Within DFT (PBEsol), cubic Ba16O15S (space group Im-3m) is found to have a magnetic moment per formula unit of 0.00 μB.
monoclinic FeVLa2O6 (space group P21/c) was studied in r2SCAN meta-GGA, where its net moment per formula unit equals 3.0 μB.